C17H16N4 (space group Pc) by r²SCAN+rVV10 => volume of the unit cell 685.2 Å³, number of formula units Z 2, volume per atom 9.260 Å³
pyrite-type MgSe2 by r2SCAN => unit-cell volume (12 atoms) 270.0 Å³
MnP-type ZrTe by PBE => unit cell volume 197.9 Å³, number of atoms in the cell 8
KZn2Po2 (space group P1) by r2SCAN => cell volume V 2570 Å³, number of atoms in the cell 80, volume per atom 32.13 Å³
Cs3Na2TlV2O8 (space group Pm) by r2SCAN => volume of the conventional unit cell (Z = 1) 303.5 Å³
Ga7N2P5 (space group R3m) by LDA => volume of the conventional unit cell (hexagonal axes, Z = 3) 726.6 Å³
FeB (space group Pnma) by PBEsol => cell volume 61.74 Å³, number of atoms in the cell 8
Cu2MnFeS4 (space group Cm) by r2SCAN => conventional cell volume 593.3 Å³, number of atoms in the cell 32
LiNdOSe (space group P4/nmm) by r2SCAN => cell volume (Z = 2) 146.5 Å³
defect chalcopyrite ZnGa2Se4 (space group I-4) by r2SCAN => unit cell volume (14 atoms) 338.4 Å³, volume per atom 24.17 Å³
CdI2-type SiS2 (space group P-3m1) by r²SCAN+rVV10 => conventional cell volume 54.81 Å³, number of formula units Z 1
B2PAs (space group R3m) by GFN1-xTB (tight binding) => cell volume (hexagonal axes, 12 atoms) 150.2 Å³, volume per atom 12.52 Å³
BeCdO2 (space group I-42d) by r2SCAN => unit cell volume 167.1 Å³, number of formula units Z 4, volume per atom 10.45 Å³
Ag4CuAl5 (space group P-6m2) by PET-OMat-S (machine-learned potential) => volume of the unit cell 161.8 Å³, number of formula units Z 1, volume per atom 16.18 Å³
Zr2Cu3AgSi4 (space group C222) by PET-OMAD-S (machine-learned potential) => unit cell volume (20 atoms) 293.6 Å³
Sc3SbTe2 (space group Immm) by r2SCAN => volume of the conventional unit cell (12 atoms) 306.4 Å³